Calculations on orthorhombic BaMgCdSb2 (space group F222, no. 22) with HSE yield a unit cell volume (20 atoms) of 617.9 Å³ and a volume per atom of 30.90 Å³.